Simulation summary

BeSrC in P42/mmc; a learned potential, on a structure that the potential relaxed and DFT didn't; volume of the MLFF-optimized structure without DFT optimization 16.78 Å3/atom; E_f (MLIP energy and geometry, not DFT-relaxed) 0.190 eV atom⁻¹; energy relative to competing phases from a machine-learning potential, on a geometry optimized with the potential but not with DFT 410 meV/atom
Be2CdHgSe4 in I-4; DFT (r2SCAN); enthalpy of formation -0.70 eV atom⁻¹
AgRh4Y in F-43m; DFT (r2SCAN); shear modulus μ 62.2 GPa; E-modulus 167 GPa; Poisson's ratio (μ) 0.34; crystallographic density D_x 10.1 g/cc; bulk modulus −V(∂P/∂V) 175 GPa; elastic anisotropy (universal index) 0.23
film of InOF(100) [Fddd] on CuAlSe2(110) [I-42d]; r²SCAN+rVV10 with HSE06 band edges; barrier height for holes going from InOF to CuAlSe2 -2.76 eV; barrier height for electrons going from CuAlSe2 to InOF -1.93 eV
Al2Mn2V3 in R-3m, (10-11)-oriented surface, film thickness 7.0 Å; DFT (PBEsol); E_surf 3.23 J m-2
Fe2Ag2Sr3O5S2 in I4/mmm; DFT (r2SCAN); volume dependence of the magnetic moment, ∂ln m/∂ln V 0.10; bulk modulus −V(∂P/∂V) 93.0 GPa
SiPBr in Pmn21; r²SCAN+rVV10; principal EFG component V_zz at the Si site 2.72 ×10²¹ V/m²; Si quadrupolar asymmetry parameter η_Q 0.16; principal EFG component V_zz at the P site -6.53 ×10²¹ V/m²; P quadrupolar asymmetry parameter η_Q 0.02; principal EFG component V_zz at the Br site 47.7 ×10²¹ V/m²; Br quadrupolar asymmetry parameter η_Q 0.07
TiHf2Sc3N6 in C2/m; DFT (r2SCAN); elastic constant C11 486 GPa; elastic constant C12 118 GPa; elastic constant C13 119 GPa; elastic constant C22 495 GPa; elastic constant C23 126 GPa; elastic constant C33 486 GPa